According to r²SCAN, LaCF (space group C2/m) has an atomic volume of 16.6 Å3/atom.